Computed values

compound & space group & theory & result \\
\hline
AgHgPS4 & Pc & r²SCAN & pressure coefficient of the band gap dE_g/dP 38.9 meV/GPa; calculated change in band gap per unit volumetric strain -1.31 eV; calculated hydrostatic deformation potential of the lowest direct gap (dE/d ln V) -1.68 eV; modulus of hydrostatic compression 33.8 GPa \\
Bi$_{3}$TeCl$_{7}$ & P3m1 & r²SCAN shifted to the HSE06 gap + spin-orbit coupling & ordinary index n$_{o}$ at 589 nm (E ⊥ c) 2.76; refractive index for 589 nm light polarised parallel to the c-axis 2.52 \\